With r2SCAN+rVV10, we obtain for C$_{12}$H$_{13}$N$_3$O$_3$ (space group P$\bar{1}$) an energy above hull of 179 meV/atom, a cohesive energy of 4.96 eV/atom and a density of 1.51 g/cm³.

Experiment gives KNbO3 (Pm-3m) a C11 of 255 GPa (cubic, high-temperature cubic phase) and a C12 of 80 GPa (cubic perovskite). With r2SCAN+D3, we obtain for cubic potassium niobate an isotropic shear modulus of 127 GPa, an isotropic Young's modulus of 315 GPa, an isotropic Poisson's ratio of 0.236, an elastic constant C11 of 436 GPa, an elastic constant C12 of 81.0 GPa and an elastic constant C13 of 81.0 GPa.

With r2SCAN+rVV10, we obtain for C$_{10}$H$_{10}$FeN$_{12}$O$_2$ (space group P2$_1$/c) a nearest neighbours (O–H) of 0.98 Å, a nearest neighbours (C–H) of 1.08 Å, a nearest neighbours (N–N) of 1.31 Å, a nearest neighbours (C–N) of 1.33 Å and a nearest neighbours (Fe–N) of 1.96 Å.

With DFT (LDA), we obtain for Tl2NaRhF6 (space group Fm-3m) a computed band gap of 1.70 eV.

Calculations on Al3SbO7 (space group R3m) (on the lattice of Al3PO7) with evGW@r2SCAN yield a computed band gap of 4.90 eV.

Calculations on MnAl$_2$Se$_3$S (001) (space group P1) (half a plane of Al termination above SeS, from the bulk band edges) with DFT-HSE06 yield a surface ionization energy of 7.83 eV.

With PET-OMat-S (machine-learned potential), we obtain for Zr$_3$FeO (space group Pm$\bar{3}$m) (same cell size and shape as Zr$_3$TiO) a lowest optical phonon at the zone centre (negative if imaginary) of 128.9 cm⁻¹.

With r2SCAN+rVV10, we obtain for InGeTe$_3$ (10$\bar{1}$4) (space group R$\bar{3}$) (Te termination above InTe and Ge) a surface energy of 0.31 J/m2.

Calculations on V$_2$WRu (space group P4/mmm) with DFT-r2SCAN yield a unscreened plasma energy of free electrons of 4.73 eV, a least unscreened plasma energy over polarisations of 4.66 eV, a lowest plasmon of 11.90 eV, a plasmonic quality −ε1/ε2 at 633 nm of 0.04, a sunlight absorbed by an opaque piece of 34 % and a daylight through a 10 nm film of 12 %.

Calculations on Fr2BiInI6 (space group Fm-3m) with r2SCAN+rVV10 yield a highest NQR line (I) of 208 MHz.

With DFT-r2SCAN, we obtain for V$_2$W$_4$Mo (space group P1) a plasma frequency of 6.02 eV, a rms Fermi velocity of 6.89 ×10⁵ m/s, a resistivity times mean free path of 9.99 ×10⁻¹⁶ Ω m², a lowest plasma frequency of 5.79 eV, a highest plasma frequency of 6.29 eV and a resistivity times mean free path along best axis of 9.49 ×10⁻¹⁶ Ω m².

Calculations on Li$_2$Pb$_2$S$_3$ (space group C2/m) with DFT-HSE06 yield a computed band gap of 1.46 eV.

Calculations on NaBiO$_2$ (space group C2/c) with DFT-r2SCAN yield an energy of formation of -1.48 eV/atom.

Calculations on Ti$_4$NbN (space group C2/c) with DFT-r2SCAN yield an interband ε2 (3 eV) of 16 and an interband ε2 (5 eV) of 8.0.

Calculations on La$_9$Ru$_4$In$_5$ (space group I4/mmm) with DFT-r2SCAN yield an electrons per atom (filled shells, La 5d) of 2.2, a band centre from the Fermi level (filled shells, La 5d) of -1.72 eV, an electrons per atom (filled shells, La 4f) of 0.2, a band centre from the Fermi level (filled shells, La 4f) of -1.39 eV, an electrons per atom (filled shells, Ru 4d) of 7.3 and a band centre from the Fermi level (filled shells, Ru 4d) of -1.87 eV.

With DFT-r2SCAN, we obtain for HfZrTiNi$_4$As$_4$ (space group Pm) a states at the Fermi level per eV per atom of its element (Hf 5d) of 0.25, a states at the Fermi level per eV per atom of its element (Zr 4d) of 0.30, a states at the Fermi level per eV per atom of its element (Ti 3d) of 0.62, a states at the Fermi level per eV per atom of its element (Ni 3d) of 0.22, a states at the Fermi level per eV per atom of its element (As 4s) of 0.008 and a states at the Fermi level per eV per atom of its element (As 4p) of 0.076.

Calculations on Mg2ZrS2O2 (space group Cm) with DFT (LDA) yield a volume of 17.2 Å³/atom.

Calculations on MgZnTe$_2$ (110) (space group I$\bar{4}$2d) (15.5 Å thin film) with PBEsol+D3(BJ) yield a surface ionization energy of 5.51 eV.

With r2SCAN+U, we obtain for Ge2VO6 (space group P21/c) a bulk over shear modulus of 1.23, a longitudinal sound speed of 5.58 km/s, a transverse sound speed of 3.49 km/s, a mean sound speed of 3.84 km/s, a Debye temperature of 494 K and a minimum lattice thermal conductivity of 1.3 W/(m K).

With MACE-MPA-0 (machine-learned potential), we obtain for a neutral Y vacancy in YB (space group R-3m) (28-atom cell, B-rich) a defect formation energy of 1.21 eV.

Calculations on Ba$_2$ZnHfSe$_5$ (space group Cmc2$_1$) with r2SCAN+rVV10 yield a bulk modulus of 45 GPa.

Calculations on a-ZnO-Ga$_2$O$_3$-SiO$_2$ (molar ratio 69:19:11.9) with r2SCAN+rVV10 (remark: a learned potential made the glass; this method failed its lab check; its conductivities tend to be low) yield a Allen-Feldman thermal conductivity at 300 K of 0.736 W/(m K) and a thermal diffusivity at 300 K of 0.288 mm²/s.

Calculations on a-Sb$_{37}$Ge$_{29}$Te$_{27}$Se$_7$ with r2SCAN with HSE06's shift (remark: a learned potential made the glass) yield a refractive index at 1550 nm of 5.322.

Calculations on ScPd$_2$InGa$_2$ (space group P$\bar{3}$m1) with DFT-r2SCAN yield a quadrupole coupling size (Pd) of 99.5 MHz, a highest NQR line (Pd) of 29.9 MHz, a field gradient Vzz (In) of -7.82 ×10²¹ V/m², a field gradient's asymmetry (In) of 0.00, a quadrupole coupling size (In) of 146 MHz and a highest NQR line (In) of 24.3 MHz.

Calculations on Ca$_2$RuSnN (space group P4/mmm) with DFT-r2SCAN yield a net moment of 0.00 μB/atom.

Calculations on a carbon-for-oxygen substitution ($\mathrm{C_{O}}$) in a-Al$_{40}$O$_{60}$ (⟨…⟩ over sites) with DFT-HSE06 (remark: this method failed its lab check; a learned potential made the glass) yield an effective correlation energy U (charge +1) of 0.13 eV, an effective correlation energy U (charge 0) of 0.14 eV and an effective correlation energy U (charge -1) of 1.29 eV.

With DFT-r2SCAN, we obtain for Zn$_3$Sn (space group P$\bar{1}$) an elastic constant (C24) of -3.8 GPa, an elastic constant (C25) of 3.8 GPa, an elastic constant (C26) of 5.8 GPa, an elastic constant (C34) of -6.2 GPa, an elastic constant (C35) of -1.7 GPa and an elastic constant (C36) of 1.1 GPa.

Calculations on MnInAlS4 (space group I-4) with derived from Berry phases for the Born charges (r2SCAN) yield a mean Born charge of In of 2.84 e.

With DFT-r2SCAN, we obtain for ScIn3N4 (space group Pm-3m) a bulk modulus of 191 GPa.

With r2SCAN shifted to the HSE06 gap, we obtain for Li$_3$ZrV$_2$S$_6$ (space group C2/m) a computed onset above band gap of 0.02 eV, an onset of direct absorption at 10 per μm of 1.35 eV, a direct absorption at 589 nm of 1.2 per μm and an efficiency of an ideal solar cell 0.5 μm thick by direct absorption of 29.5 %.

Calculations on C12H5CrF10O2P (space group P-1) with r2SCAN+rVV10 yield an electrons per atom (filled shells, Cr 3d) of 5.3, a band centre from the valence band top (filled shells, Cr 3d) of -1.18 eV, an electrons per atom (filled shells, H 1s) of 0.7, a band centre from the valence band top (filled shells, H 1s) of -6.85 eV, an electrons per atom (filled shells, C 2p) of 2.3 and a band centre from the valence band top (filled shells, C 2p) of -6.42 eV.

Calculations on Ba$_3$Al$_{10}$GeO$_{20}$ (space group C2/m) with DFT-r2SCAN yield a mean Bader basin volume (Ba) of 23.5 Å³, a mean Bader basin volume (Al) of 3.5 Å³, a mean Bader basin volume (Ge) of 6.0 Å³ and a mean Bader basin volume (O) of 15.3 Å³.